MgCdSi2P4 in I-4, (001) surface, ending in half a plane of P over CdSi, from the bulk band edges / hybrid DFT (HSE06) / surface ionization energy 6.25 eV
nickel trifluoride (NiF3), (11-20) thin film, ~10 Å thick, outermost F replaced by H / hybrid DFT (HSE06) / ionization energy 8.08 eV
In6WO12 in R-3, (0001) surface, ending in 3 O over 3 O and 3 In, from the bulk band edges / hybrid DFT (HSE06) / surface ionization energy 8.06 eV
Nb8SrO14 in Pbam, no. 55, (110)-oriented surface, Nb-terminated, with 2 O beneath, from the bulk band edges / DFT (r2SCAN) / surface ionization energy 4.60 eV